First-principles data

Q: What does DFT-r2SCAN give for Cs3Cm(PO4)2 (space group P-3m1)?
A: The energy above the hull (EAH) is 0.0 meV/atom, the E_coh is 5.24 eV/atom, the ρ is 5.39 g/cc, the net magnetic moment is 0.00 μB per formula unit and the formation energy E_f calculated with spin–orbit coupling (SOC) is -2.711 eV/atom.

Task: estimate the r2SCAN with HSE06 band edges result for a Sn-for-In substitution in Y₂ScInS₆ (space group #146).
Answer: photoluminescence linewidth at room temperature for recombination of a valence-band hole with the defect in charge state 0 0.38 eV

Q: What does HSE06+D3(BJ) give for BiPTe₂S (space group #10) (remark: doubtful: the gap is so narrow that the bands may be inverted)?
A: The directionally averaged hole effective mass (harmonic mean) is 0.114 m_0.

Task: estimate the DFT-r2SCAN result for Sc₃RuZn₂ (space group #123).
Answer: interband ε_2 averaged over 800–2500 nm 10